Computed values

Crystal	Symmetry	Functional	Result
neodymium metaphosphate	C222_1	DFT-r2SCAN	Fröhlich coupling constant α for electrons 2.80; electron polaron binding energy E_p 175 meV; electron polaron effective mass 1.0 m₀; averaged LO-phonon energy E_LO 60 meV
Sr3ScP3	Pnma	r²SCAN+rVV10 and r²SCAN	Fröhlich coupling constant α for electrons 1.64; electron polaron binding energy E_p 54 meV; electron polaron effective mass 1.5 m₀; averaged LO-phonon energy E_LO 32 meV
InB3O6	C2	DFT-r2SCAN	Fröhlich coupling constant α for electrons 2.24; electron polaron binding energy E_p 171 meV; electron polaron effective mass 0.95 m₀; Fröhlich polaron coupling constant for holes 5.01; polaron binding energy for holes 396 meV; hole-polaron mass m_pol 12 m₀
CaB3O3(OH)5·H2O	P-1	r²SCAN+rVV10 and r²SCAN	Fröhlich coupling constant α for electrons 2.27; electron polaron binding energy E_p 195 meV; electron polaron effective mass 0.96 m₀; averaged LO-phonon energy E_LO 83 meV
SrCa2P2	P-3m1	r²SCAN+rVV10 and r²SCAN	Fröhlich coupling constant α for electrons 1.56; electron polaron binding energy E_p 55 meV; electron polaron effective mass 1.0 m₀; Fröhlich polaron coupling constant for holes 2.01; polaron binding energy for holes 71 meV; hole-polaron mass m_pol 1.8 m₀
molybdenum ditelluride	P-6m2	r²SCAN+rVV10 and r²SCAN	Fröhlich coupling constant α for electrons 0.071; electron polaron binding energy E_p 2.2 meV; electron polaron effective mass 0.57 m₀; averaged LO-phonon energy E_LO 31 meV
MgZnSe2	I-42d	r²SCAN+rVV10 and r²SCAN	Fröhlich coupling constant α for electrons 0.547; electron polaron binding energy E_p 20 meV; electron polaron effective mass 0.19 m₀; Fröhlich polaron coupling constant for holes 1.29; polaron binding energy for holes 47 meV; hole-polaron mass m_pol 1.2 m₀
double perovskite tricalcium tungstate	-	DFT-r2SCAN	Fröhlich coupling constant α for electrons 3.36; electron polaron binding energy E_p 240 meV; Fröhlich polaron coupling constant for holes 7.13; averaged LO-phonon energy E_LO 68 meV
SrPt4P6	C2/c	DFT-r2SCAN	Fröhlich coupling constant α for electrons 0.151; electron polaron binding energy E_p 3.8 meV; electron polaron effective mass 0.32 m₀; averaged LO-phonon energy E_LO 25 meV
CaSn(H2PO2)6	R-3	r²SCAN+rVV10 and r²SCAN	Fröhlich coupling constant α for electrons 6.27; Fröhlich polaron coupling constant for holes 6.88; averaged LO-phonon energy E_LO 49 meV
BaLaAgO3	P21/m	DFT-r2SCAN	Fröhlich coupling constant α for electrons 3.09; electron polaron binding energy E_p 150 meV; electron polaron effective mass 2.0 m₀; averaged LO-phonon energy E_LO 46 meV
InPS4	C2/m	r²SCAN+rVV10 and r²SCAN	Fröhlich coupling constant α for electrons 1.33; electron polaron binding energy E_p 39 meV; electron polaron effective mass 0.78 m₀; averaged LO-phonon energy E_LO 29 meV
KHoBeF6	P2_1/m	DFT-r2SCAN	Fröhlich coupling constant α for electrons 4.73; electron polaron binding energy E_p 235 meV; electron polaron effective mass 2.2 m₀; Fröhlich polaron coupling constant for holes 14.5; averaged LO-phonon energy E_LO 46 meV
cesium telluride	Pnma	r²SCAN+rVV10 and r²SCAN	Fröhlich coupling constant α for electrons 2.44; electron polaron binding energy E_p 29 meV; electron polaron effective mass 0.48 m₀; averaged LO-phonon energy E_LO 12 meV
iridium(III) selenide	R-3c	DFT-r2SCAN	Fröhlich coupling constant α for electrons 0.059; electron polaron binding energy E_p 1.8 meV; electron polaron effective mass 0.90 m₀; Fröhlich polaron coupling constant for holes 0.037; polaron binding energy for holes 1.1 meV; hole-polaron mass m_pol 0.37 m₀
ZnHfN2	P3m1	DFT-r2SCAN	Fröhlich coupling constant α for electrons 1.57; electron polaron binding energy E_p 116 meV; electron polaron effective mass 1.4 m₀; Fröhlich polaron coupling constant for holes 1.10; polaron binding energy for holes 81 meV; hole-polaron mass m_pol 0.75 m₀
Ga2SnTe	I-42d	r²SCAN+rVV10 and r²SCAN	Fröhlich coupling constant α for electrons 0.036; electron polaron binding energy E_p 0.72 meV; electron polaron effective mass 0.028 m₀; Fröhlich polaron coupling constant for holes 0.103; polaron binding energy for holes 2.1 meV; averaged LO-phonon energy E_LO 20 meV
Hg(OH)F	P212121	DFT-r2SCAN	Fröhlich coupling constant α for electrons 2.58; electron polaron binding energy E_p 115 meV; electron polaron effective mass 0.97 m₀; Fröhlich polaron coupling constant for holes 4.87; polaron binding energy for holes 228 meV; hole-polaron mass m_pol 8.5 m₀
orthorhombic zinc germanium nitride	Pna2_1	DFT-r2SCAN	Fröhlich coupling constant α for electrons 0.470; electron polaron binding energy E_p 40 meV; electron polaron effective mass 0.22 m₀; Fröhlich polaron coupling constant for holes 1.30; polaron binding energy for holes 112 meV; hole-polaron mass m_pol 1.9 m₀
CaZnF4	I41/a	DFT-r2SCAN	Fröhlich coupling constant α for electrons 5.19; electron polaron binding energy E_p 228 meV; electron polaron effective mass 2.5 m₀; averaged LO-phonon energy E_LO 41 meV
MgZrSe2	P63/mmc	DFT-r2SCAN	Fröhlich coupling constant α for electrons 0.247; electron polaron binding energy E_p 8.1 meV; electron polaron effective mass 0.66 m₀; averaged LO-phonon energy E_LO 34 meV
Rb2LiAsO4	Cmc2_1	DFT-r2SCAN	Fröhlich coupling constant α for electrons 3.64; electron polaron binding energy E_p 134 meV; electron polaron effective mass 1.0 m₀; Fröhlich polaron coupling constant for holes 11.0; averaged LO-phonon energy E_LO 35 meV
MoTe2O7	P21/c	DFT-r2SCAN	Fröhlich coupling constant α for electrons 4.79; electron polaron binding energy E_p 299 meV; averaged LO-phonon energy E_LO 58 meV